According to r2SCAN, Mg5Zr4 (I4/mmm) has a computed Eg of 0.0 eV.
At the HSE06 level, H on O's site in amorphous La2O3 (remark: this method failed its lab check; a learned potential made the glass; the carrier often lies away from the defect) shows a std. dev. of the 0/-1 charge transition level (above VBM, over sites) of 0.05 eV and a std. dev. of the +1/-1 charge transition level (above VBM, over sites) of 0.11 eV.
According to r2SCAN, Sr3Rh4Si4 (Immm, #71) has a real permittivity ε′ at 633 nm of -2.2 and an absorptive part ε2 of the complex permittivity for 633 nm light of 14.
According to r2SCAN, tetragonal dimolybdenum nitride has a density of states N(E) averaged over approximately EF ± 0.2 eV of 0.657 states/eV per atom.